Computed values

Task: estimate the r2SCAN+rVV10 result for Cd4PoSe3 [Pmm2].
Answer: unit cell volume (Z = 1) 243.8 Å³ and volume per atom 30.47 Å³

Task: estimate the MACE-MPA-0 (machine-learned potential) result for In2SSe2 [P-6m2].
Answer: unit-cell volume 135.5 Å³ and number of atoms in the cell 5